ZrVMoGe$_{2}$ (zirconium vanadium molybdenum germanide) (Pmc2$_{1}$) by GGA-PBEsol => conventional cell volume (Z = 2) 158.6 Å³, volume per atom 15.86 Å³
SnSi$_{2}$C$_{3}$ (Cm) by GGA-PBEsol => conventional cell volume 373.0 Å³, number of formula units Z 4
Dy6MgSc2HfS14 (Pm) by r²SCAN+rVV10 => conventional cell volume (24 atoms) 500.6 Å³, volume per atom 20.86 Å³
NbW$_{3}$Se$_{8}$ (niobium tungsten selenide) (P-6m2) by rev-vdW-DF2 => conventional cell volume 251.3 Å³, number of atoms in the cell 12
AgCdHgGaTe$_{4}$ (I-4) by Hartree-Fock => conventional cell volume 582.7 Å³, number of atoms in the cell 16, volume per atom 36.42 Å³
Ca$_{2}$Cu$_{3}$O$_{6}$ (calcium copper oxide) (P2/m) by GGA-PBEsol => conventional cell volume 137.7 Å³, number of formula units Z 1
intermetallic Hf$_{2}$VRu (P4/mmm) by GGA-PBEsol => conventional cell volume 66.98 Å³, number of atoms in the cell 4, volume per atom 16.74 Å³
BaSrAlTaO6 (F-43m) by PET-OMat-S (machine-learned potential) => conventional cell volume (40 atoms) 504.8 Å³
Ga2TeSe (Cm) by PBE+D3(BJ) => conventional cell volume 212.6 Å³, number of atoms in the cell 8
MgCu6In (P-6m2) by GGA-PBEsol => conventional cell volume 105.8 Å³, number of atoms in the cell 8
Ca2Ti3N5 (R-3m) by r²SCAN => conventional cell volume (hexagonal axes, 30 atoms) 330.9 Å³
cubic Heusler Mn$_{3}$Ge by GGA-PBEsol (remark: doubtful) => conventional cell volume (16 atoms) 182.4 Å³
BiSbSe3 (R3m) by PBEsol+D3 => conventional cell volume (hexagonal axes) 402.4 Å³, number of formula units Z 3, volume per atom 26.83 Å³
RbLi2InBrCl5 (P1) by r²SCAN => conventional cell volume 286.9 Å³, number of formula units Z 1
CdI2-type silicon(IV) sulfide (P-3m1) by LDA => conventional cell volume 52.37 Å³, number of formula units Z 1
Y$_{4}$Hf$_{3}$Ti$_{3}$O$_{18}$ (yttrium hafnium titanium oxide) (Cm) by GGA-PBEsol => conventional cell volume 717.6 Å³, number of atoms in the cell 56